Within DFT (r2SCAN), a Va_{Au}^{×} center in CrAu4 (I4/m) (Au-rich) is found to have a defect formation energy (no ionic relaxation) of 0.93 eV and a change in total magnetic moment of 0.0 Bohr magnetons.

Within DFT (r2SCAN), a Va_{Ni}^{×} center in ScNi2In (Fm-3m) (Ni-rich) is found to have a defect formation energy (no ionic relaxation) of 0.48 eV and a change in total magnetic moment of 0.0 Bohr magnetons.

Within DFT (r2SCAN), a Va_{In}^{×} center in LaPtIn (P-62m) (In-rich) is found to have a defect formation energy (no ionic relaxation) of 2.05 eV and a change in total magnetic moment of 0.0 Bohr magnetons.

A Va_{S}^{×} center in lautite (CuAsS) (S-rich) was studied in DFT (r2SCAN), where its defect formation energy (no ionic relaxation) equals 2.58 eV and its change in total magnetic moment equals 0.0 Bohr magnetons.

A Va_{Cu}^{×} center in Y3CuSnS7 (P63) (Cu-rich) was studied in DFT (r2SCAN), where its defect formation energy (no ionic relaxation) equals 1.65 eV.

A Va_{Zr}^{×} center in ZrTaN (P4/nmm) (Zr-rich) was studied in DFT (r2SCAN), where its defect formation energy (no ionic relaxation) equals 4.65 eV and its change in total magnetic moment equals 0.0 Bohr magnetons.

A neutral S vacancy in AuPS4 (P-1) (site 2i at 0.33 0.97 0.83, S-rich) was studied in r²SCAN+rVV10, where its defect formation energy (no ionic relaxation) equals 2.03 eV and its change in total magnetic moment equals 0.0 Bohr magnetons.

A neutral Se vacancy in Sc5Se6 (C2/m) (site 4i at 0.25 0 0.75, Se-rich) was studied in DFT (r2SCAN), where its defect formation energy (no ionic relaxation) equals 4.47 eV and its change in total magnetic moment equals 0.0 Bohr magnetons.

A Va_{O}^{×} center in Sr6YRh(BO3)6 (R-3) (site 18f at 0.04 0.16 0.39, O-rich) was studied in DFT (r2SCAN), where its defect formation energy (no ionic relaxation) equals 5.83 eV and its change in total magnetic moment equals 0.0 Bohr magnetons.

Within r²SCAN+rVV10, a neutral Ni vacancy in NiPS3 (C2/m) (Ni-rich) is found to have a defect formation energy (no ionic relaxation) of 2.96 eV and a change in total magnetic moment of 0.0 Bohr magnetons.

Within DFT (r2SCAN), a Va_{Ag}^{×} center in ScAg2 (I4/mmm) (Ag-rich) is found to have a defect formation energy (no ionic relaxation) of 1.47 eV and a change in total magnetic moment of 0.0 Bohr magnetons.

Within DFT (r2SCAN), a neutral Si vacancy in YAgSi (P-62m) (site 1a at 0 0 0, Si-rich) is found to have a defect formation energy (no ionic relaxation) of 1.73 eV and a change in total magnetic moment of 0.0 Bohr magnetons.

Within DFT (r2SCAN), a neutral Co vacancy in CoRu7 (P-6m2) (Co-rich) is found to have a defect formation energy (no ionic relaxation) of 2.20 eV and a change in total magnetic moment of 0.8 Bohr magnetons.

A Va_{Ta}^{×} center in BaTaSe3 (P63/mmc) (Ta-rich) was studied in r²SCAN+rVV10, where its defect formation energy (no ionic relaxation) equals 2.69 eV and its change in total magnetic moment equals 0.0 Bohr magnetons.

Within DFT (r2SCAN), a Va_{In}^{×} center in Cu2ZnIn2S5 (Cm) (site 2a at 0.8 0 0.82, In-rich) is found to have a defect formation energy (no ionic relaxation) of 2.94 eV.

A Va_{Se}^{×} center in tin diselenide (SnSe2) (R-3m) (Se-rich) was studied in r²SCAN+rVV10, where its defect formation energy (no ionic relaxation) equals 1.91 eV and its change in total magnetic moment equals 0.0 Bohr magnetons.